formula, space group, method, bulk over shear modulus, longitudinal sound speed [km/s], transverse sound speed [km/s], mean sound speed [km/s], Debye temperature [K], minimum lattice thermal conductivity [W/(m K)]
Mn4O3F5, Imm2, r2SCAN+U, 2.88, 6.47, 3.15, 3.54, 467, 1.4
antimony sulfobromide, Pnma, r2SCAN+rVV10, 1.80, 2.93, 1.65, 1.84, 183, 0.39